First-principles data

| compound | symmetry | theory | remark | electronic thermal conductivity by Wiedemann Franz at 300 K [W/(m K)] | bulk over shear modulus | longitudinal sound speed [km/s] | transverse sound speed [km/s] | mean sound speed [km/s] | Debye temperature [K] | minimum lattice thermal conductivity [W/(m K)] |
|---|---|---|---|---|---|---|---|---|---|---|
| tetragonal Ir$_2$CaGeSi | I4mm | r2SCAN meta-GGA | metallic, and in good metals electrons carry most of the heat | 55 | 1.60 | 5.05 | 2.95 | 3.27 | 377 | 0.91 |
| cubic ScPd$_6$O$_8$ | Fm$\bar{3}$m | r2SCAN meta-GGA | metallic, and in good metals electrons carry most of the heat | 10 | 4.98 | 5.71 | 2.27 | 2.57 | 317 | 0.97 |
| orthorhombic AlZr$_4$N$_2$ | Cmcm | r2SCAN meta-GGA | metallic, and in good metals electrons carry most of the heat | 19 | 1.70 | 6.91 | 3.97 | 4.41 | 523 | 1.3 |
| tetragonal GaZnPdRh | P4mm | r2SCAN meta-GGA | metallic, and in good metals electrons carry most of the heat | 82 | 3.23 | 4.99 | 2.34 | 2.63 | 327 | 0.94 |